Simulation summary

Calculations on rhombohedral Hf2Ir3Sn2 in No. 160 with r2SCAN meta-GGA yield an average atomic basin volume of hafnium from Bader analysis of 13.3 Å³, an average atomic basin volume of iridium from Bader analysis of 22.6 Å³ and an average atomic basin volume of tin from Bader analysis of 18.5 Å³. Calculations on cubic Cu7Zn in No. 225 with r2SCAN meta-GGA yield an average net Bader charge per Cu atom of -0.03 e and an average net Bader charge per Zn atom of 0.23 e. Calculations on hexagonal gadolinium(III) oxide (+3.38% shear strain between [1-100] and [0001]) with DFT-LDA yield a total magnetic moment per atom of 2.80 μB/atom. With HSE06 hybrid DFT, we obtain for RbFeUS3 in Cmcm a calculated energy gap for one spin direction of 3.24 eV. With r2SCAN meta-GGA, we obtain for monoclinic Tl2K2SeS in No. 14 (2 + 2 superlattice) a heat of formation of -0.89 eV per atom. Calculations on tetragonal SrHg2F8 in No. 97 with r2SCAN meta-GGA yield a shear modulus μ of 11 GPa and an E-modulus of 30 GPa. With r2SCAN meta-GGA, we obtain for hexagonal PrAuSn in No. 194 a R at λ = 450 nm of 37 %, a R at λ = 550 nm of 47 %, a R at λ = 633 nm of 51 % and a R at λ = 650 nm of 53 %. Calculations on holes in HgZn3Se4 in Pmn21 with HSE06 + spin-orbit coupling yield a 900 K Seebeck coefficient when doped to 1e+18 carriers per cubic centimeter of 648 uV/K, a 900 K Seebeck coefficient when doped to 1e+19 carriers per cubic centimeter of 451 uV/K, a 900 K Seebeck coefficient when doped to 1e+20 carriers per cubic centimeter of 261 uV/K and a 900 K Seebeck coefficient when doped to 1e+21 carriers per cubic centimeter of 107 uV/K. Calculations on BaIr2Zn2 in I4/mmm with r2SCAN meta-GGA yield a ρλ product along the least favorable axis of 67.4 ×10⁻¹⁶ Ω m². With MACE-MPA-0 (machine-learned potential), we obtain for cubic Mn3Pb in No. 225 (on the lattice of Mn3Ge) a wavenumber of the lowest-lying optical phonon at the Brillouin zone centre (negative if imaginary) of 200.0 cm-1. Calculations on rhombohedral Ni3ZnO7 in No. 148 (+2% biaxial strain in the (0001) plane) with PET-MAD-S 1.6 (machine-learned potential) yield an average volume per atom of 10.2 Å³/atom. Calculations on tetragonal BaMgIrAl2 in No. 123 with r2SCAN meta-GGA yield a partial DOS of Ba 5d states at E_F per eV and Ba atom of 0.85, a partial DOS of Ir 5d states at E_F per eV and Ir atom of 0.29 and a partial DOS of Al 3p states at E_F per eV and Al atom of 0.18. With r2SCAN meta-GGA, we obtain for rhombohedral Sr2InRh3O8 in No. 160 an In-site V_zz of 13.7 ×10²¹ V/m², a (V_xx − V_yy)/V_zz at the In site of 0.00, an In quadrupolar coupling magnitude of 257 MHz, a highest-frequency In NQR line of 42.8 MHz, a Rh-site V_zz of -3.84 ×10²¹ V/m² and a (V_xx − V_yy)/V_zz at the Rh site of 0.60. Calculations on rhombohedral VW4Se10 in No. 160 with r²SCAN+rVV10 yield a d ln M/d ln V of 0.57 and a bulk modulus of 36.5 GPa. With r²SCAN+U, we obtain for inverse spinel nickel manganite in No. 74 (remark: without LO-TO splitting) a highest optical phonon frequency at Γ of 610 cm-1. With HSE06+D3, we obtain for InAlSe3 in Cmc21 (+3% biaxial strain in the (010) plane, other dimensions held) a mean distance to the closest neighbouring atom of 2.470 Å, a smallest first-neighbour distance of aluminum of 2.388 Å and a longest Al–neighbour distance in the first coordination sphere of 2.452 Å. With DFT (PBEsol), we obtain for rhombohedral Ti2HfVN4 in No. 160 (-1.5% biaxial strain in the (0001) plane) an average volume per atom of 9.5 Å³/atom. Calculations on C on O's site next to a vacancy of O in α-quartz SiO2 in P3221 with HSE06 hybrid DFT (remark: C_O–v_O(0) has rearranged away from the named sites; C_O–v_O(-1) has rearranged away from the named sites) yield a (-1/0) level relative to the valence band maximum of 4.38 eV and a (-1/0) level's depth below the conduction band minimum of 3.40 eV. Calculations on a vertical GaS/GaTe heterostructure of monolayers with r²SCAN+rVV10 with HSE06 band edges yield a CBO (top layer − the bottom layer) of -0.0179 eV. With r²SCAN+rVV10, we obtain for hexagonal PdIn6Bi2 in No. 189 a Bi quadrupolar coupling magnitude of 163 MHz and a highest-frequency Bi NQR line of 27.2 MHz. With r²SCAN with HSE06 band edges, we obtain for a vacancy on the Se sublattice (V_Se) in tetragonal Ga2SiSe in No. 122 (remark: further charges may be stable) a (0/+2) level relative to the valence band maximum of 0.53 eV, a (0/+2) level's depth below the conduction band minimum of 1.22 eV, a (-2/0) level relative to the valence band maximum of 1.17 eV and a (-2/0) level's depth below the conduction band minimum of 0.59 eV. Calculations on half-Heusler YNiBi with r2SCAN meta-GGA yield a square root of the per-axis mean-square displacement (MSD) of Y at 0 K of 0.038 Å, a square root of the per-axis mean-square displacement (MSD) of Ni at 0 K of 0.045 Å and a square root of the per-axis mean-square displacement (MSD) of Bi at 0 K of 0.030 Å. With r²SCAN + spin-orbit coupling, we obtain for holes in BiScO3 in C2/c a 900 K Seebeck coefficient when doped to 1e+18 carriers per cubic centimeter of 845 uV/K, a 900 K Seebeck coefficient when doped to 1e+19 carriers per cubic centimeter of 646 uV/K, a 900 K Seebeck coefficient when doped to 1e+20 carriers per cubic centimeter of 448 uV/K and a 900 K Seebeck coefficient when doped to 1e+21 carriers per cubic centimeter of 252 uV/K. Calculations on orthorhombic CrIrCo2 in No. 63 with DFT (PBEsol) yield a DOS within ~0.2 eV of E_F of 0.994 states/eV per atom, a spin polarization around the Fermi energy of 5.47 % and a maximum local spin moment of 0.426 μB.